First-principles data

According to PET-MAD-S 1.6 (machine-learned potential), Cs₂SnPbI₆ [P4/mmm, #123] has a conventional cell volume (Z = 1) of 497.0 Å³. According to rVV10, ZrSnSe₂Te₂ [P2/m, #10] has a conventional cell volume (Z = 1) of 181.3 Å³. According to r2SCAN meta-GGA, Mg₂CuAgAs₂ [Pm, #6] has a conventional cell volume (24 atoms) of 443.8 Å³. According to r2SCAN+rVV10, K5NaCl6 [C2/m] has a conventional cell volume of 691.7 Å³ and a number of formula units Z of 2. According to HSE06 hybrid DFT, Rb₂HfF₆ [I4/m, #87] has a conventional cell volume (18 atoms) of 422.8 Å³. At the r2SCAN meta-GGA level, MgPdSn [F-43m] shows a conventional cell volume of 250.1 Å³, a number of formula units Z of 4 and a volume per atom of 20.84 Å³. At the r2SCAN+rVV10 level, V₃Se₅ [P1̄, #2] shows a conventional cell volume of 638.4 Å³ and a number of formula units Z of 4. According to HSE06 hybrid DFT, Pb₂CuS₃ [Immm, #71] has a conventional cell volume of 276.7 Å³, a number of formula units Z of 2 and a volume per atom of 23.06 Å³. According to r2SCAN+D3(BJ)-ATM, In3GaAl2N6 [P3m1] has a conventional cell volume (12 atoms) of 156.2 Å³. At the PET-OMat-S (machine-learned potential) level, simple cubic Sb shows a conventional cell volume (1 atom) of 29.64 Å³. At the r2SCAN+rVV10 level, Ca3Au2Bi2 [Immm] shows a conventional cell volume (Z = 2) of 393.5 Å³. According to r2SCAN meta-GGA, CaCoN [P42/mmc] has a conventional cell volume (6 atoms) of 89.28 Å³ and a volume per atom of 14.88 Å³.